Calculated properties

a-Ge42Se58 | r2SCAN+rVV10 (remark: a learned potential made the glass) | high-frequency relative permittivity (ε_∞): 8.51 | zero-frequency dielectric constant: 16.4